DFT results

At the r2SCAN+rVV10 level, Sr6TeSe2S3 [C2/m] shows a formation enthalpy of -2.35 eV per atom.